{"compound": "HgMoO4", "space_group": "C2/c", "method": "DFT (PBE)", "D_calc [g/cm3]": 6.77, "decomposition energy ΔEd (compound minus competing phases) [meV per atom]": -13, "cohesive energy (E_coh) [eV per atom]": 4.60}
{"compound": "MoBr3", "space_group": "Pmmn", "method": "r²SCAN+D4", "D_calc [g/cm3]": 4.72, "decomposition energy ΔEd (compound minus competing phases) [meV per atom]": -73, "lab value": "MoBr3 (hexagonal, P63/mcm): density = 4.89 g/cm³ (298 K)"}